At the DFT (r2SCAN) level, Au2AgZn in P4mm shows a unit cell volume (4 atoms) of 66.11 Å³. At the AM05 level, CdO (cadmium oxide) in Pm-3n shows a volume of the conventional unit cell (Z = 6) of 242.2 Å³ and a volume per atom of 20.19 Å³. At the DFT (r2SCAN) level, Ga4 In1 N5 in Immm shows a volume of the conventional unit cell of 201.4 Å³ and a number of formula units Z of 2. According to MACE-MPA-0 (machine-learned potential), Au2 In1 in P6<sub>3</sub>/mmc has a volume of the conventional unit cell of 118.9 Å³, a number of formula units Z of 2 and a volume per atom of 19.81 Å³. At the SG4 level, C6 Nb1 Zr5 in P-3m1 shows a conventional cell volume (12 atoms) of 148.6 Å³. At the DFT (PBEsol) level, C1 N3 Ti8 in P2/m shows a volume of the conventional unit cell of 146.8 Å³ and a number of formula units Z of 1. At the DFT (r2SCAN) level, Nb1 O4 Tl1 in C2/c shows a cell volume V (Z = 4) of 298.6 Å³ and a volume per atom of 12.44 Å³. At the DFT (LDA) level, CuInAl3GaSe8 in R3m shows a unit-cell volume (hexagonal axes, Z = 3) of 890.1 Å³ and a volume per atom of 21.19 Å³. According to DFT (r2SCAN), Co8 Ge8 Ru1 Te7 in P1 has a unit cell volume (24 atoms) of 418.3 Å³. According to SevenNet-0 (machine-learned potential), Au1 Bi3 in Fm-3m has a cell volume of 452.1 Å³ and a number of atoms in the cell of 16. According to DFT (r2SCAN), Be5 H12 K2 in P1 has a unit cell volume (Z = 1) of 195.5 Å³. At the SevenNet-l3i5+D3(BJ) (machine-learned potential) level, Cs1 F8 Rb1 Sb2 in C2 (remark: doubtful: it relaxed to a cell whose proportions differ from the given one's by over 8%) shows a unit cell volume of 473.4 Å³, a number of formula units Z of 2 and a volume per atom of 19.73 Å³.